First-principles data

Crystal, Symmetry, Theory, Result
NbPd₅Zn₄, No. 123, r²SCAN, perceptual lightness L* 82; CIELAB a* 0.00; b* 8; chroma C* 8
Ag₃MnF₆, No. 14, r2SCAN+U, modulus of elasticity in shear 10.0 GPa; E-modulus 28.5 GPa; Poisson ratio 0.42; volumetric mass density 5.91 g/cm³; K 53.6 GPa; universal anisotropic index 1.6
Rb2KNa3Br6, C2/m, HSE, computed band gap 5.4 eV
Mg₂AuIn₂, No. 139, r²SCAN, N(EF) with SOC 0.35 per eV per atom
C18H12F4I2N2, P-1, r2SCAN+rVV10, ΔE_hull 343 meV/atom; cohesive energy Ec 4.99 eV atom⁻¹; volumetric mass density 2.22 g/cm³; spin-orbit-corrected formation energy per atom -0.176 eV atom⁻¹
Ba₂BiSbS₅, No. 36, r2SCAN+rVV10, nearest-neighbour Sb–S distance 2.57 angstrom; nearest-neighbour Bi–S distance 2.68 angstrom; nearest-neighbour Ba–S distance 3.12 angstrom
BiIn₂Se₄I, No. 62, r2SCAN+rVV10 shifted to the HSE06 gap, "computed onset energy in excess of the band gap Eg 0.07 eV; absorption threshold for vertical transitions at α = 10 μm⁻¹ 2.70 eV; linear absorption coefficient (direct transitions, 589 nm) 0.00 per μm; ideal solar cell efficiency for a 0.5 μm thick absorber with direct absorption only 17.4 %"
PtHfO4, Cmmm, HSE, computed direct gap Eg^dir 2.22 eV